Simulation summary

formula & space group & system & method & result \\
\hline
Mg6Te5Se & C2/m & - & Boltzmann equation in the hybrid HSE06 & avg. phonon linewidth/frequency (300 K, BTE, HSE06) 10.30 % \\
GaCrF$_6$ & P312 & temperature: 300 & Boltzmann equation in the hybrid HSE06 & avg. phonon linewidth/frequency (300 K, BTE, HSE06) 1.35 %; HSE06 BTE fraction of phonon thermal conductivity arising from intermode tunneling at room temperature 2.04 % \\
Ba$_2$CuWO$_6$ & I4/mmm & temperature: 300 & Boltzmann equation in the hybrid HSE06 & avg. phonon linewidth/frequency (300 K, BTE, HSE06) 2.19 %; HSE06 BTE fraction of phonon thermal conductivity arising from intermode tunneling at room temperature 6.43 % \\